Calculated properties

compound & space group & theory & result \\
\hline
monoclinic SiGe$_3$O$_8$ & C2, No. 5 & HSE06+BSE & E$_b$ (lowest direct exciton) 1.054 eV; real part of the complex refractive index at 589 nm with excitonic effects 1.711 \\
cubic TiCoPtGa & F$\bar{4}$3m, No. 216 & r²SCAN & DOS at E$_F$ with SOC 0.17 per eV per atom \\